Computed values

Q: What does r2SCAN-L give for Sn2YMg (P4/mmm)?
A: The unit cell volume (Z = 1) is 98.27 Å³.

Q: What does PET-MAD-S 1.6 (machine-learned potential) give for elemental silicon-I?
A: The volume of the unit cell is 161.4 Å³ and the number of atoms in the cell is 8.

Q: What does DFT-PBEsol give for AgPt2IrO6 (R3)?
A: The volume of the conventional unit cell (hexagonal axes) is 349.9 Å³ and the number of atoms in the cell is 30.

Q: What does AM05 give for AuPtK5O2 (P4/mmm)?
A: The volume of the conventional unit cell is 250.5 Å³, the number of atoms in the cell is 9 and the volume per atom is 27.83 Å³.

Task: estimate the DFT-r2SCAN result for InAu5Ba12 (Immm).
Answer: volume of the conventional unit cell 1508 Å³ and number of atoms in the cell 36

Task: estimate the PET-OMAD-S (machine-learned potential) result for MgCaSb2 (Pmmn).
Answer: unit cell volume 213.2 Å³ and number of formula units Z 2

Task: estimate the r2SCAN+rVV10 result for tripotassium vanadate (I-42m).
Answer: volume of the unit cell (Z = 2) 316.1 Å³

Task: estimate the DFT-r2SCAN result for Ba2Cu2Se3 (Cm).
Answer: volume of the conventional unit cell 839.7 Å³ and number of formula units Z 4